Calculations on Rb2KNaO2 (Ibam) with r2SCAN yield a mean atomic volume of 20.2 Å^3/atom.

Calculations on Fr2MnSe2 (Ibam) with r2SCAN+rVV10 yield a mean atomic volume of 37.1 Å^3/atom.

With r2SCAN+rVV10, we obtain for IBrCl5 (C2) a mean atomic volume of 32.0 Å^3/atom.

Calculations on Pb3GeSe4 (I4/mmm) with r2SCAN yield a mean atomic volume of 27.8 Å^3/atom.

With HSE06, we obtain for In3AlN2P2 (Amm2) a mean atomic volume of 18.7 Å^3/atom.

Calculations on BeIn2SnAs2P2 (C2) (at 1 gigapascals) with PET-OMat-S (machine-learned potential) yield a mean atomic volume of 24.1 Å^3/atom.

Calculations on Zr6Sn2O (P4/mnc) with r2SCAN yield a mean atomic volume of 20.1 Å^3/atom.

With r2SCAN, we obtain for IrSiS (P21/c) a mean atomic volume of 15.9 Å^3/atom.

Calculations on K4Ce3VO8 (R-3m) with r2SCAN+U yield a mean atomic volume of 16.6 Å^3/atom.

With r2SCAN+rVV10, we obtain for Ag2BiSbTe4 (I-4m2) a mean atomic volume of 28.5 Å^3/atom.

Calculations on Mg2Ru2In (Cmmm) with r2SCAN yield a mean atomic volume of 18.2 Å^3/atom.

Calculations on YWO4 (I41/a) (at 3 gigapascals) with PBEsol yield a mean atomic volume of 11.9 Å^3/atom.

With r2SCAN, we obtain for BiNi2Se3 (P-3m1) a mean atomic volume of 20.1 Å^3/atom.

Calculations on Ta5VMo4 (P4/mmm) with r2SCAN yield a mean atomic volume of 16.6 Å^3/atom.

With r2SCAN+rVV10, we obtain for In2AlP3 (Imm2) a mean atomic volume of 23.6 Å^3/atom.

With r2SCAN+rVV10, we obtain for BaSrSb3 (Pnna) a mean atomic volume of 34.7 Å^3/atom.